BaAlNbO5 (space group C2/c), F on O's site, site 8f at 0.2 0.43 0.9, in the growth that favours it most by r2SCAN with HSE06 band edges (remark: further charges may be stable) → formation energy with Fermi level at valence band top (charge +1) -3.26 eV, formation energy with Fermi level at valence band top (charge 0) 0.50 eV
amorphous antimony-tellurium-selenium-sulfur (53 at.% Sb, 22 at.% Te, 7 at.% Se and 18 at.% S) by r2SCAN+rVV10 (remark: a learned potential made the glass; its conductivities tend to be high) → Cahill-Pohl minimum thermal conductivity at 300 K 0.27 W/(m K), Cahill-Pohl minimum thermal conductivity at high temperature 0.27 W/(m K), longitudinal speed of sound 2.36 km/s, transverse speed of sound 1.29 km/s
YAg3Al2 (space group Cmcm) by r²SCAN → field gradient Vzz (Y) 1.47 ×10²¹ V/m², field gradient's asymmetry (Y) 0.72, field gradient Vzz (Al) -0.88 ×10²¹ V/m², field gradient's asymmetry (Al) 0.62, quadrupole coupling size (Al) 3.10 MHz, highest NQR line (Al) 0.873 MHz
Pd13Te3 (space group Fd-3m), (110) surface by RPBE → adsorption energy of C by RPBE 2.04 eV